Within DFT (r2SCAN), rhombohedral KRhF$_{6}$ (potassium rhodium fluoride) (R$\bar{3}$) is found to have a square root of the per-axis mean-square displacement (MSD) of K at 0 K of 0.070 Å, a square root of the per-axis mean-square displacement (MSD) of Rh at 0 K of 0.042 Å and a square root of the per-axis mean-square displacement (MSD) of F at 0 K of 0.075 Å.

triclinic Cs$_{2}$PbO$_{2}$ (cesium lead oxide) (P$\bar{1}$) was studied in r2SCAN+rVV10, where its square root of the per-axis mean-square displacement (MSD) of Cs at 0 K equals 0.047 Å, its square root of the per-axis mean-square displacement (MSD) of Pb at 0 K equals 0.040 Å and its square root of the per-axis mean-square displacement (MSD) of O at 0 K equals 0.070 Å.

Within r2SCAN+rVV10, Ba4OBr6 (P63mc) is found to have a square root of the per-axis mean-square displacement (MSD) of Ba at 0 K of 0.042 Å, a square root of the per-axis mean-square displacement (MSD) of O at 0 K of 0.063 Å and a square root of the per-axis mean-square displacement (MSD) of Br at 0 K of 0.053 Å.

orthorhombic Ba$_{2}$LuInSe$_{5}$ (barium lutetium indium selenide) (Cmc2$_{1}$) was studied in r2SCAN+rVV10, where its square root of the per-axis mean-square displacement (MSD) of Ba at 0 K equals 0.040 Å, its square root of the per-axis mean-square displacement (MSD) of Lu at 0 K equals 0.036 Å, its square root of the per-axis mean-square displacement (MSD) of In at 0 K equals 0.042 Å and its square root of the per-axis mean-square displacement (MSD) of Se at 0 K equals 0.044 Å.

Within DFT (r2SCAN), tetragonal bismuth copper oxyselenide (P4/nmm) is found to have a square root of the per-axis mean-square displacement (MSD) of Bi at 0 K of 0.035 Å, a square root of the per-axis mean-square displacement (MSD) of Cu at 0 K of 0.058 Å, a square root of the per-axis mean-square displacement (MSD) of O at 0 K of 0.058 Å and a square root of the per-axis mean-square displacement (MSD) of Se at 0 K of 0.044 Å.

Within DFT (r2SCAN), Mg6Sn2Ge (Immm) is found to have a square root of the per-axis mean-square displacement (MSD) of Mg at 0 K of 0.062 Å, a square root of the per-axis mean-square displacement (MSD) of Sn at 0 K of 0.039 Å and a square root of the per-axis mean-square displacement (MSD) of Ge at 0 K of 0.044 Å.

Within DFT (r2SCAN), cubic intermetallic CrGa$_{4}$ (Im$\bar{3}$m) is found to have a square root of the per-axis mean-square displacement (MSD) of Cr at 0 K of 0.034 Å and a square root of the per-axis mean-square displacement (MSD) of Ga at 0 K of 0.043 Å.

monoclinic Au$_{3}$F$_{8}$ (gold fluoride) (P2$_{1}$/c) was studied in r2SCAN+rVV10, where its square root of the per-axis mean-square displacement (MSD) of Au at 0 K equals 0.036 Å and its square root of the per-axis mean-square displacement (MSD) of F at 0 K equals 0.067 Å.